## 3C-SiC (F-43m)
r²SCAN results
volume of the unit cell: 83.19 Å³
number of formula units Z: 4
volume per atom: 10.40 Å³

## sodium copper sulfide (NaCuS) (P4/nmm)
r²SCAN results
volume of the unit cell: 100.1 Å³
number of formula units Z: 2

## cadmium zinc selenide (CdZn$_2$Se$_3$) (P3m1)
PBEsol results
volume of the unit cell (6 atoms): 148.4 Å³

## scandium silver sulfide (ScAgS$_2$) (C2)
r²SCAN results
volume of the unit cell: 158.6 Å³
number of formula units Z: 2